IrCoNi2Al4 (space group Amm2) by PBEsol+DMFT → electronic heat capacity coefficient γ 12.088 mJ/(mol K²)
Th3Ir2Ge4 (space group C2/m) by DFT (r2SCAN) → energy above hull 0.0 meV/atom, cohesive energy 6.23 eV/atom, states at Fermi level 0.33 per eV per atom, unenhanced Sommerfeld coefficient 7.11 mJ/(mol K²), density 11.58 g/cm³, formation energy with spin-orbit coupling -0.948 eV/atom
NbRh2Pd (space group P4/mmm) by DFT (r2SCAN) → energy above hull 46 meV/atom, cohesive energy 5.84 eV/atom, states at Fermi level 0.83 per eV per atom, unenhanced Sommerfeld coefficient 7.84 mJ/(mol K²), density 11.44 g/cm³
YHfAl4 (space group F-43m) by DFT (r2SCAN) → energy above hull 43 meV/atom, cohesive energy 4.64 eV/atom, states at Fermi level 0.27 per eV per atom, unenhanced Sommerfeld coefficient 3.78 mJ/(mol K²), density 5.59 g/cm³, formation energy with spin-orbit coupling -0.503 eV/atom
NbAl2 (space group P6422) by PBEsol+DMFT → electronic heat capacity coefficient γ 5.280 mJ/(mol K²)
Hg2CuTi-type Ti2FeGa by PBEsol+DMFT → electronic heat capacity coefficient γ 21.612 mJ/(mol K²)
Pd3TeSe5 (space group P3m1) by PBEsol+DMFT → electronic heat capacity coefficient γ 10.674 mJ/(mol K²)
Ni8RuSe8 (space group Fm-3m) by DFT (r2SCAN) → energy above hull 0.0 meV/atom, cohesive energy 4.10 eV/atom, states at Fermi level 0.87 per eV per atom, unenhanced Sommerfeld coefficient 34.8 mJ/(mol K²), density 7.01 g/cm³
RuCo6Rh2 (space group Immm) by PBEsol+DMFT → electronic heat capacity coefficient γ 48.636 mJ/(mol K²)
Zr4W3 (space group P6/mmm) by DFT (r2SCAN) → energy above hull 114 meV/atom, cohesive energy 6.64 eV/atom, states at Fermi level 0.85 per eV per atom, unenhanced Sommerfeld coefficient 13.93 mJ/(mol K²), density 11.04 g/cm³, formation energy with spin-orbit coupling 0.036 eV/atom
Co (space group P4132), -1.2% biaxial strain in the (001) plane by PBEsol+DMFT → electronic heat capacity coefficient γ 15.93 mJ/(mol K²); vs lab value: unstrained Co (P63/mmc): Sommerfeld coefficient 4.73 mJ/(mol K²) (low-temperature specific heat)
Mo2IrCo5 (space group Amm2), +1.5% shear strain between [010] and [100] by PBEsol+DMFT → electronic heat capacity coefficient γ 36.224 mJ/(mol K²)